Task: estimate the r²SCAN result for NaB(OH)4 (P212121).
Answer: strongest Raman line 3286 cm-1, strongest Raman line percent of area 31, strongest Raman line efficiency 75 ×10⁻⁹ per cm per sr, total Raman efficiency 240 ×10⁻⁹ per cm per sr and mean electronic permittivity 2.28